First-principles data

| crystal | symmetry | system | functional | remark | result |
|---|---|---|---|---|---|
| Sr2Au17 | R-3m | - | r²SCAN | - | C_abs/V of a small sphere in water (400–700 nm) 27 μm²/μm³; C_abs/V of a small sphere in water (700–1350 nm) 3.5 μm²/μm³ |
| film of Cu(001) on N-terminated TaN(10−12) (tungsten carbide structure) | - | - | r2SCAN+rVV10 | - | W_sep 2.07 J/m²; min(W_sep, 2γ_metal) 2.07 J/m²; Young's contact angle 89 deg; film–substrate separation 1.61 Å |
| SnZrSSe3 | P3m1, trigonal | - | HSE06+D3(BJ) | - | computed minimum vertical band gap 1.880 eV |
| SiO2 | P1, triclinic | neutral vacancy on the O sublattice (site 2 of 8), oxygen-rich, 24 atoms/cell | r²SCAN | - | E_form 6.00 eV |
| Fe2Al3Si | Fd-3m, cubic | Ge substituting for Al, 1-in-12 replacement | optB86b-vdW | doubtful: it includes the strain energy of another functional's geometry | substitutional energy 0.84 eV |
| V7Fe | I4/mmm | - | PBEsol | - | average DOS within approximately ±0.2 eV of the Fermi level 1.085 states/eV per atom; shear modulus (VRH average) 55.44 GPa; Hill-averaged Young's modulus 153.0 GPa; C11 281.5 GPa; C12 205.2 GPa; C13 151.0 GPa |
| C2N2Te3 | Pnma | +2.4% biaxial strain in the (100) plane | r2SCAN+D3(BJ) | - | elastic strain energy 1.862 meV per atom; half-trace of the in-plane stress tensor (compression negative) 0.469 GPa |
| BaSrOsH6 | F-43m, cubic | - | HSE06 | - | hole effective mass mh* harmonically averaged over directions 3.867 m₀; shear modulus (VRH average) 26.02 GPa; Hill-averaged Young's modulus 66.38 GPa; ω_max(Γ) of the simulation cell 1888 1/cm; ΔH_mix relative to Ba2OsH6 (Fm-3m) and Sr2OsH6 (Fm-3m) 13.46 meV per atom; isotropic Poisson ratio (VRH) 0.276 |
| Sc2ZnSb | Amm2, orthorhombic | - | r²SCAN | - | R(450 nm) 42 %; R(550 nm) 40 %; R(633 nm) 40 %; R(650 nm) 40 % |
| Se45Sn11Te44 glass | - | - | r2SCAN with HSE06's shift | a learned potential made the glass | n(1550 nm) 3.789 |
| LaCoAl4 | Pmma | - | r²SCAN | - | unscreened Drude plasma energy 1.77 eV; lowest bare plasma energy over all polarisations 1.60 eV; lowest-energy plasmon 14.47 eV; percentage of solar radiation absorbed by an opaque slab 43 %; visible light transmission (VLT) through a 10 nm film 17 %; width of the hyperbolic region 0.00 eV |
| MnPd3Ga2 | P4/mmm, tetragonal | - | r²SCAN | - | mean atoms-in-molecules (AIM) charge on Mn 0.82 e; mean atoms-in-molecules (AIM) charge on Pd -0.66 e; mean atoms-in-molecules (AIM) charge on Ga 0.57 e |
| TiVO3 | R3c, rhombohedral | - | r2SCAN+U and HSE06 | - | static k value 31.2 |
| MnTlAl2 | I4/mmm, tetragonal | - | HSE06 | not the ground state | ΔHf 0.18 eV/atom |
| Y6Al2N | Fm-3m, cubic | - | isotropic Eliashberg theory in r2SCAN | - | superconducting transition temperature from isotropic Eliashberg theory 4.5 K |
| Ti12AuIn3 | P4/mmm, tetragonal | - | r²SCAN | - | nearest-neighbour bond length d(Ti–Au) 2.87 Å; minimum Ti–Ti interatomic distance 2.87 Å; nearest-neighbour bond length d(Ti–In) 2.97 Å |
| Na2LiMnCl6 | P1, triclinic | - | r2SCAN+U | - | net spin moment 0.40 μB/atom |
| Ca2Ni12Cu5 | R-3m | - | r²SCAN | - | electric field gradient Vzz at Ca 1.61 ×10²¹ V/m²; EFG asymmetry (Ca) 0.00; Ca quadrupolar coupling constant CQ (absolute value) 1.58 MHz; highest NQR transition frequency for Ca 0.339 MHz |
| NiCo8S8 | Fm-3m, cubic | - | r²SCAN | - | C_abs/V of a small sphere in water (400–700 nm) 19 μm²/μm³; C_abs/V of a small sphere in water (700–1350 nm) 4.8 μm²/μm³ |
| PtSn5Se4 | I4/mmm, tetragonal | - | r2SCAN+rVV10 | - | imaginary part of the interband dielectric function at 3 eV 16; imaginary part of the interband dielectric function at 5 eV 5.6 |
| TaMo | Cmme, orthorhombic | - | HSEsol | - | computed electronic band gap 0.00 eV |
| Ag2CdSiTe2Se2 | P1, triclinic | - | r²SCAN | - | shear modulus μ 14 GPa; E-modulus 39 GPa |
| Sr3Co2AmO8 | P1, triclinic | - | r2SCAN+U | - | nearest-neighbour bond length d(Co–O) 1.88 Å; nearest-neighbour bond length d(Am–O) 2.18 Å; nearest-neighbour bond length d(Sr–O) 2.39 Å |
| Sm3Co6Sn5 | Immm, orthorhombic | - | r²SCAN | - | density 8.68 g cm⁻³; E_hull (compound itself excluded from the hull) 83 meV per atom; DOS at the Fermi level 0.65 per eV per atom |
| orthorhombic Ag3AsS4(110) with an orthorhombic Zr3N4(100) overlayer | - | - | r2SCAN+rVV10 | - | W_sep 1.25 J/m²; shortest film–substrate distance 1.68 Å; interface dipole barrier -1.18 eV |
| Fe6RhPt | P4/mmm | - | r2SCAN+SOC | - | orbital moment per Rh atom (M ∥ c) 0.050 μB |
| Mg3Ta6O11 | P-3m1 | electrons | HSE06+SOC | - | absolute Seebeck coefficient S(T = 300 K) at doping level N = 1e+18 cm⁻³ -641 μV K⁻¹; absolute Seebeck coefficient S(T = 300 K) at doping level N = 1e+19 cm⁻³ -443 μV K⁻¹; absolute Seebeck coefficient S(T = 300 K) at doping level N = 1e+20 cm⁻³ -248 μV K⁻¹; absolute Seebeck coefficient S(T = 300 K) at doping level N = 1e+21 cm⁻³ -71 μV K⁻¹ |
| W4CuGa | I422, tetragonal | - | HSE06 | - | C33 420.5 GPa; C44 102.4 GPa; isotropic Poisson ratio (VRH) 0.359; polycrystalline longitudinal elastic wave velocity vl 4.833 km s⁻¹; transverse wave speed cT in a polycrystalline solid 2.268 km s⁻¹; Debye temperature from elastic wave velocities 309.6 K |
| TaIrCoAl | R3m | - | PBEsol+SOC | - | net spin moment 0.00 μB/atom |
| AcWO4Br | C2/m, monoclinic | - | r²SCAN | - | cell volume per atom 21.6 Å³/atom |
| Cu3NbO4 | I-42m, tetragonal | holes | HSE06+SOC | - | absolute Seebeck coefficient S(T = 300 K) at doping level N = 1e+18 cm⁻³ 747 μV K⁻¹; absolute Seebeck coefficient S(T = 300 K) at doping level N = 1e+19 cm⁻³ 549 μV K⁻¹; absolute Seebeck coefficient S(T = 300 K) at doping level N = 1e+20 cm⁻³ 352 μV K⁻¹; absolute Seebeck coefficient S(T = 300 K) at doping level N = 1e+21 cm⁻³ 163 μV K⁻¹ |
| ScCu4Au | F-43m | - | r²SCAN | - | ωp 4.12 eV; root mean square (RMS) electron velocity on the Fermi surface 3.94 ×10⁵ m/s; ρ0λ product 13.3 ×10⁻¹⁶ Ω m² |